Calculated properties

Task: estimate the PBEsol result for SrPd₂Si₂ (P4/nmm, No. 129).
Answer: V/N 18.1 Å³ per atom

Task: estimate the HSE06 result for Fr2AgInI6 (Fm-3m).
Answer: calculated band gap E_g 0.12 eV

Task: estimate the r²SCAN+rVV10 result for ordered Hf₁.₅Ti₁.₅Ir (R32, No. 155).
Answer: N(E) within ~0.2 eV of E_F 1.120 states/eV per atom

Task: estimate the HLE17 result for a neutral vacant O site in BaCu₂O₄ (I4₁/a, No. 88) (28-atom cell).
Answer: calculated largest energy gap near the Fermi level 0.311 eV and calculated energy separation between the highest filled and lowest empty states 0.156 eV

Q: What does r²SCAN give for Rh₄Sn₃Pb₅ (P-43m, No. 215)?
A: The formation energy per atom is -0.19 eV per atom.

Q: What does r²SCAN+rVV10 give for C6H8N4O2 (P21/c)?
A: The first-order pressure coefficient of the electronic gap is -8.9 meV/GPa, the calculated volumetric deformation potential of the energy gap is 0.22 eV, the calculated V(∂E_g^dir/∂V) is 0.07 eV and the bulk modulus B is 24.6 GPa.

Task: estimate the r²SCAN+rVV10 result for PbTiO₃(100) (Pm-3m) on Sr₂Nb₂O₇(010) (Cmc2₁), lattice match 2.
Answer: work of separation per unit area 1.28 J/m², minimum interfacial distance 2.05 Å and interface dipole potential step ΔV 0.320 eV

Q: What does r²SCAN+U give for Cu₃Co₂AlO₆ (P6₃/mcm, No. 193)?
A: The magnetic moment is 0.00 μ_B/atom.